DFT results

| Compound | Symmetry | Case | Method | Remark | Result | observed |
|---|---|---|---|---|---|---|
| HfTa2V3C6 | P4/mmm | - | DFT-r2SCAN | - | formation enthalpy -0.63 eV atom⁻¹ | - |
| AgMnInTe3 | Cm | - | r2SCAN+rVV10 and PBEsol+U | - | C44 15.5 GPa; C55 13.3 GPa; C66 9.2 GPa; C15 -0.9 GPa; C25 -3.9 GPa; C35 6.1 GPa | - |
| Sr2Rh | Fm-3m | - | PET-OMat-S (machine-learned potential) | - | lowest zone-center optical phonon frequency (negative if imaginary) 96.00 cm^-1 | - |
| C14 Laves phase TmTc2 | - | - | DFT-r2SCAN | - | G 15.8 GPa; Young's modulus 46.2 GPa; ν 0.46; mass density 11.3 g cm⁻³; bulk modulus 185 GPa; universal anisotropy index A^U 2.8 | - |
| Rb2AgVSe4 | Fddd | at 300 K | r2SCAN+rVV10 | - | phonon frequency below which 50% of the heat is carried for a grain size of 100 nm 27 cm^-1; phonon frequency below which 90% of the heat is carried for a grain size of 100 nm 88 cm^-1 | - |
| Rb2AgCdBr5 | Cmc21 | - | r2SCAN+rVV10 | - | mean Rb on-site force constant 33 N/m; mean Ag on-site force constant 50 N/m; mean Cd on-site force constant 63 N/m; mean Br on-site force constant 50 N/m | - |
| Ag2AuSbS4 | Pmn21 | - | DFT-r2SCAN | - | band gap pressure coefficient 10.4 meV/GPa; theoretical volume deformation potential of the band gap aV -0.38 eV; theoretical volume deformation potential of the minimum direct band gap -1.66 eV; bulk modulus 36.8 GPa | - |
| CaC2-type LuC2 | - | - | r2SCAN+D4 | - | formation enthalpy -0.32 eV atom⁻¹ | formation enthalpy -117 kJ/mol (298 K) |
| RhGe2 | I4/mcm | - | PET-OMAD-S (machine-learned potential) | without LO-TO splitting | highest Γ-point phonon frequency 269 cm^-1 | - |
| LuScAl2O6 | Pmn21 | gap: HSE06 | the Bethe-Salpeter equation (on r2SCAN's bands) | - | lowest singlet exciton binding energy from the Bethe–Salpeter equation 1.124 eV; splitting between the lowest singlet and the lowest bright exciton 3 meV; energy spacing from the lowest singlet exciton (S1) to the first nondark one 3 meV; total oscillator strength per unit volume of the lowest-energy bright exciton 0.23 per nm³; lowest bright exciton oscillator strength for optimally polarised light 0.7 per nm³; exciton singlet–triplet splitting 154.8 meV | - |
| Sr2Pd2Ge | Fdd2 | - | DFT-r2SCAN | - | worst-axis ρ0λ 301 ×10⁻¹⁶ Ω m² | - |
| Bi2Ti2O7 | C2/m | Cl on the O site (ClO), 8j, frac. coords. 0.23 0.33 0.74 | r2SCAN with HSE06 band edges | further charges may be stable | ZPL energy for hole capture by the 0 charge state 3.00 eV; dFC (hole capture, initial charge state 0) 0.80 eV; avg. phonon energy (h⁺ capture at q = 0) 81 meV; lower limit on the Huang–Rhys factor for hole capture by a center of charge 0 9.9; crossing-point barrier for nonradiative multiphonon hole capture by the center in charge state 0 1.49 eV; emission peak energy for radiative hole capture in charge state 0 2.19 eV | - |
| A15 Ta3Au | - | Nb on the Au site (NbAu), with 12.5% niobium | r2SCAN+D3(BJ)-ATM | - | density of electronic states g(E) within roughly 0.4 eV on either side of the Fermi level 0.973 states/eV per atom | - |
| BiCu3O6 | Cmmm | - | DFT-r2SCAN | - | C44 36.5 GPa; C55 54.4 GPa; C66 81.1 GPa | - |
| TaTi2S2Se4 | Cm | - | PBEsol+DMFT | - | highest long-lived on-site d-electron moment in the paramagnetic (PM) phase 0.121 μ_B; largest instantaneous d-electron local moment 1.498 μ_B; quasi-particle mass in units of the bare band mass 1.111 | - |
| NaAgPb2Br6 | R3 | - | r2SCAN+rVV10 | - | cell volume per atom 31.8 Å^3/atom | - |
| AgHg2GaS4 | I-42m | - | r2SCAN+rVV10 | - | cell volume per atom 23.4 Å^3/atom | - |
| ZrAu4Zn3 | R-3m | - | DFT-r2SCAN | - | perceptual lightness L* 79; CIELAB a* 5; colour coordinate b* -2; C* 5 | - |
| K2MnF6 | P63mc | - | r2SCAN+U | - | incompressibility 29 GPa | - |
| amorphous SiS (atomic ratio Si:S = 33:67) | - | - | r2SCAN with HSE06's shift | a learned potential made the glass | refractive index n at λ = 1550 nm 1.840 | - |
| β-Na2S2 | P63/mmc | - | r2SCAN with spin–orbit coupling | - | spin splitting ΔEVB 0.00 meV; valence-band spin-splitting coefficient α 0.00 eV Å; conduction band spin-splitting energy 0.00 meV; k-linear conduction-band spin-splitting coefficient 0.00 eV Å | - |
| ordered Mg1.5Zn4.5Au | Immm | - | DFT-r2SCAN | - | worst-axis ρ0λ 15.1 ×10⁻¹⁶ Ω m² | - |
| AgCoF4 | Cmmm | - | r2SCAN+U | - | ΔE to next VB (same spin) 0.02 eV | - |
| Ca4Bi2O | I4/mmm | neutral vacancy on the O sublattice (VO), at the O-rich extreme | r2SCAN+rVV10 | - | defect formation enthalpy ΔHf 6.69 eV | - |